## Mn24Al5 (space group #217)
r2SCAN results
net magnetic moment: 0.00 μB/formula unit

## Mg2Cu3Zn (space group #166)
PBE results
total magnetic moment: 0.00 μB/formula unit

## Ni2AgCu5 (space group #12)
HSE06 results
remark: another spin order may be lower
magnetic moment per formula unit: 1.51 μB

## MgSi4C4 (space group R-3m)
r2SCAN results
total spin moment: 0.00 μB/formula unit